First-principles data

Pb2Ti4O9F2 (space group C2/m), neutral O vacancy (site 4 of 5), 34-atom cell
functional: r²SCAN
average outward movement of the atoms coordinating the defect site: 0.025 Å
largest displacement magnitude among host-lattice atoms: 0.196 Å

trigonal Mo2W2Se3Te5 (space group #156), neutral antisite tungsten on the molybdenum sublattice (site 1 of 2), 36-atom supercell
functional: r2SCAN+rVV10
average outward movement of the atoms coordinating the defect site: -0.001 Å
largest displacement magnitude among host-lattice atoms: 0.010 Å

triclinic In7P4Sb3 (space group #1), neutral antisite indium on the phosphorus sublattice (site 3 of 4), 28-atom supercell
functional: r²SCAN
average outward movement of the atoms coordinating the defect site: 0.160 Å
largest displacement magnitude among host-lattice atoms: 0.243 Å

orthorhombic AgMgKSe2 (space group #67), neutral antisite silver on the magnesium sublattice, 30-atom supercell
functional: r²SCAN
average outward movement of the atoms coordinating the defect site: 0.107 Å
largest displacement magnitude among host-lattice atoms: 0.162 Å

tetragonal AgNbHf2 (space group #123), neutral niobium monovacancy, 32-atom supercell
functional: r²SCAN
average outward movement of the atoms coordinating the defect site: -0.105 Å
largest displacement magnitude among host-lattice atoms: 0.105 Å

trigonal Ta2TiK3O9 (space group #164), neutral antisite titanium on the tantalum sublattice, 30-atom supercell
functional: r²SCAN
average outward movement of the atoms coordinating the defect site: -0.011 Å
largest displacement magnitude among host-lattice atoms: 0.075 Å

monoclinic SrNaBO3 (space group #14), neutral strontium monovacancy, 48-atom supercell
functional: r²SCAN
average outward movement of the atoms coordinating the defect site: 0.170 Å
largest displacement magnitude among host-lattice atoms: 0.337 Å

triclinic AuAsS4 (space group #2), neutral sulfur monovacancy (site 2 of 4), 36-atom supercell
functional: r2SCAN+D3(BJ)
average outward movement of the atoms coordinating the defect site: -0.089 Å
largest displacement magnitude among host-lattice atoms: 0.458 Å

Bi2Se3 (space group P21/m), neutral Se-on-Bi antisite (site 2 of 2), 40-atom cell
functional: r²SCAN
average outward movement of the atoms coordinating the defect site: 0.018 Å
largest displacement magnitude among host-lattice atoms: 0.364 Å

rhombohedral Al9Y2Ca (space group #166), neutral antisite yttrium on the aluminum sublattice (site 2 of 3), 48-atom supercell
functional: r²SCAN
average outward movement of the atoms coordinating the defect site: 0.119 Å
largest displacement magnitude among host-lattice atoms: 0.141 Å

monoclinic Ga2In3Sc3N8 (space group #8), neutral antisite indium on the gallium sublattice (5-fold site), 48-atom supercell
functional: r²SCAN
average outward movement of the atoms coordinating the defect site: 0.113 Å
largest displacement magnitude among host-lattice atoms: 0.158 Å

tetragonal In2NiRh4Mg (space group #123), neutral antisite rhodium on the nickel sublattice, 32-atom supercell
functional: r²SCAN
average outward movement of the atoms coordinating the defect site: 0.045 Å
largest displacement magnitude among host-lattice atoms: 0.046 Å

H2NiSeO5 (space group C2/c), neutral O vacancy (next to 2 H), 36-atom cell
functional: r²SCAN
average outward movement of the atoms coordinating the defect site: -0.690 Å
largest displacement magnitude among host-lattice atoms: 0.725 Å

orthorhombic Pb2InI5 (space group #69), neutral lead monovacancy, 32-atom supercell
functional: r²SCAN
average outward movement of the atoms coordinating the defect site: -0.006 Å
largest displacement magnitude among host-lattice atoms: 0.836 Å

orthorhombic Sc4Sb3Se (space group #25), neutral selenium monovacancy, 32-atom supercell
functional: r²SCAN
average outward movement of the atoms coordinating the defect site: 0.101 Å
largest displacement magnitude among host-lattice atoms: 0.131 Å

trigonal Al (space group #157), neutral vacancy (site 1 of 4), 54-atom supercell
functional: GGA-PBEsol
average outward movement of the atoms coordinating the defect site: -0.096 Å
largest displacement magnitude among host-lattice atoms: 0.195 Å

tetragonal SnPb7S8 (space group #123), neutral lead monovacancy (site 1 of 4), 32-atom supercell
functional: r²SCAN
remark: doubtful: a reported test of magnetic order or of stability may not show what is said of it
average outward movement of the atoms coordinating the defect site: 0.058 Å
largest displacement magnitude among host-lattice atoms: 0.122 Å

tetragonal Hg2CdS3 (space group #119), neutral sulfur monovacancy (next to 4 Hg), 30-atom supercell
functional: r²SCAN
average outward movement of the atoms coordinating the defect site: -0.149 Å
largest displacement magnitude among host-lattice atoms: 0.854 Å

orthorhombic Ti7HfN4 (space group #44), neutral nitrogen monovacancy (site 2 of 3), 36-atom supercell
functional: r²SCAN
average outward movement of the atoms coordinating the defect site: 0.040 Å
largest displacement magnitude among host-lattice atoms: 0.074 Å

monoclinic SnPb5Se3Te3 (space group #8), neutral antisite tin on the tellurium sublattice (site 1 of 3), 36-atom supercell
functional: r²SCAN
average outward movement of the atoms coordinating the defect site: -0.087 Å
largest displacement magnitude among host-lattice atoms: 0.174 Å

monoclinic Zr2Hf6C3N5 (space group #8), neutral nitrogen monovacancy (site 1 of 5), 48-atom supercell
functional: r²SCAN
average outward movement of the atoms coordinating the defect site: 0.060 Å
largest displacement magnitude among host-lattice atoms: 0.065 Å

rhombohedral SnPb2Br6 (space group #166), neutral tin monovacancy, 36-atom supercell
functional: r2SCAN+rVV10
average outward movement of the atoms coordinating the defect site: 0.027 Å
largest displacement magnitude among host-lattice atoms: 0.475 Å

monoclinic Cu2AgAu2Pd2 (space group #12), neutral palladium monovacancy, 28-atom supercell
functional: r²SCAN
average outward movement of the atoms coordinating the defect site: -0.030 Å
largest displacement magnitude among host-lattice atoms: 0.090 Å